DFT results

- PtHf3C2 (P21/m): DFT-r2SCAN total spin moment 0.00 μB per formula unit
- CaLi2O2 (P63/mmc): r2SCAN+rVV10 total magnetic moment 0.00 μB per formula unit
- Zn3Th2Sb3N2 (Imm2): DFT-r2SCAN magnetic moment 0.00 μB per formula unit
- ZnEuS2 (R-3m): DFT-PBE (remark: another spin order may be lower) net moment 7.00 μB/formula unit
- HfRbSe2 (P-3m1): r2SCAN+rVV10 total magnetization per formula unit 0.00 Bohr magnetons
- Ni4Fe3W (I4/mmm): DFT-r2SCAN (remark: another spin order may be lower) net magnetic moment 9.26 μB/formula unit
- Rh5Co (P-3m1): DFT-PBEsol total moment μ_tot 1.88 μB per formula unit
- BiNaRb2Se4 (I-42m): r2SCAN+rVV10 magnetic moment 0.00 μB per formula unit
- GaZnMn3 (I4mm): DFT-r2SCAN (remark: the magnetic order is undecided) magnetic moment per formula unit 4.28 μB
- FeCuO (P4/nmm): MVS (remark: not the ground state) magnetic moment 3.95 μB/formula unit
- Ga2Pd3Mn (P4/mmm): DFT-HSE06 (remark: other calculations of this phase find no net moment) total magnetic moment per formula unit 4.71 μB
- double perovskite Ba2MgWO6 (Fm-3m): DFT-r2SCAN total spin moment 0.00 μB per formula unit
- In2HgGeAs4 (I-42m): DFT-r2SCAN net moment per formula unit 0.00 μB
- InNaTeSe (P63/mmc): DFT-r2SCAN magnetic moment 0.00 μB/formula unit
- Ga4CoFeSc2 (Pm): DFT-r2SCAN total spin moment per formula unit 0.00 μB
- LuBa2O5 (P-1): DFT-r2SCAN (remark: the magnetic order is undecided) total magnetic moment per formula unit 0.00 μB
- Mn3Sc2LuO9 (P63cm): DFT-r2SCAN total spin moment 0.00 μB/formula unit
- Fe4Ta (I4/mmm): DFT-r2SCAN total moment μ_tot 0.00 μB per formula unit
- Zn4NbZr (F-43m): DFT-PBEsol net moment 0.59 μB/formula unit
- VMgBaF6 (P312): r2SCAN+U (remark: the magnetic order is undecided) total magnetization per formula unit 3.00 Bohr magnetons
- RhIrMn4Si2 (P-4m2): DFT-PBEsol (remark: another spin order may be lower) total spin moment 6.00 μB per formula unit
- TaPd6In (P4/mmm): DFT-r2SCAN total moment μ_tot 0.00 μB per formula unit
- BaICl (P4/nmm): r2SCAN+rVV10 magnetic moment per formula unit 0.00 μB
- OsGeP4 (C2/c): DFT-r2SCAN total magnetic moment per formula unit 0.00 μB
- tetragonal germanium disulfide (I-42d): r2SCAN+rVV10 net magnetic moment 0.00 μB/formula unit
- EuAl2Ge2 (P-3m1): DFT-HSE06 total spin moment per formula unit 7.0 μB
- Ni21B6Sb2 (Fm-3m): DFT-r2SCAN total moment μ_tot 1.46 μB per formula unit
- V15IrTiMg31O72 (P3): DFT-r2SCAN total magnetization per formula unit 0.00 Bohr magnetons
- D03 triiron aluminide: DFT-r2SCAN magnetic moment 7.43 μB per formula unit
- Fe2CaN3 (Cmc21): DFT-r2SCAN net magnetic moment 0.00 μB per formula unit
- MnCuCoAl (F-43m): HSE12s (remark: another spin order may be lower) magnetic moment per formula unit 6.01 μB
- CsLi2TaS4 (I-42m): DFT-r2SCAN total spin moment 0.00 μB/formula unit